Crystal  Space group  Functional  Cell volume V [Å³]  Number of atoms in the cell
TiSeS  P4̄m2  SevenNet-l3i5 (machine-learned potential)  509.4  24
Sn₃Tb₅Li  P6₃/mcm  r2SCAN  482.9  18